Computed values

Formula & Space group & Functional & Result \\
\hline
Sr₃BeN₂O & P4/mmm & PBEsol & unit cell volume (7 atoms) 117.5 Å³ \\
zirconium germanate & Pmc2₁ & PBE & conventional cell volume (Z = 2) 142.4 Å³ \\
SiHS & R3 & r2SCAN & unit-cell volume (hexagonal axes, Z = 18) 1196 Å³ \\
Pd2Cu4Au5 & P-1 & r2SCAN & cell volume (Z = 1) 164.7 Å³ \\
CuAlTi₂O₆ & R3 & PET-MAD-S 1.6 (machine-learned potential) & cell volume V (hexagonal axes, 30 atoms) 293.7 Å³; volume per atom 9.792 Å³ \\
Os2O5 & C2/m & HSE06 & volume of the conventional unit cell 177.1 Å³; number of atoms in the cell 14 \\
BaInGaO4 & Imma & MACE-MPA-0 (machine-learned potential) & volume of the conventional unit cell (28 atoms) 432.9 Å³ \\
CaCrF₆ & R-3m & PBEsol & unit cell volume (hexagonal axes) 276.8 Å³; number of formula units Z 3 \\
InGa₃Al₄N₈ & P3m1 & SevenNet-0 (machine-learned potential) & unit cell volume (16 atoms) 187.0 Å³; volume per atom 11.69 Å³ \\
Ir₃Ag₂Cu₂ & I4mm & SevenNet-0 (machine-learned potential) & volume of the unit cell (Z = 2) 205.4 Å³ \\
Zr4SiN5 & R-3m & PBEsol & conventional cell volume (hexagonal axes, Z = 3) 330.6 Å³ \\
Sc₂AgSe & Cmcm & r2SCAN & unit cell volume 330.6 Å³; number of formula units Z 4 \\
CaBeGe & P63/mmc & PBEsol & unit cell volume (Z = 2) 112.9 Å³ \\
AuVF₆ & P2/m & r²SCAN+U & unit cell volume (Z = 1) 131.6 Å³ \\
KNa2S & P-3m1 & r2SCAN & cell volume (8 atoms) 274.5 Å³; volume per atom 34.31 Å³ \\
SnGeSi2O8 & P3m1 & PBEsol & conventional cell volume 244.2 Å³; number of formula units Z 1; volume per atom 20.35 Å³ \\